DFT results

According to r2SCAN+U with independent particles and r2SCAN+U's gap, at long wavelengths, orthorhombic CaMnSnO4 (Imma, no. 74) has a static birefringence Δn (IPA) of 0.036 and a n(0) (IPA) of 1.93.